the Pt-terminated Pt/Co bilayer supported on Ru(0001) at T = 150 °C was studied in PBE, where its lowest exchange energy with the second layer equals 0.48 eV, its M-CO stretch of atop CO equals 443 cm⁻¹, its desorption temperature equals 260 K and its CO coverage equals 0.034 ML. Os(0001) at +2% strain, 25 °C, 1000 Pa was studied in PBE, where its lowest exchange energy with the second layer equals 0.00 eV, its barrier of O + H equals 1.63 eV and its barrier of OH + H equals 0.86 eV.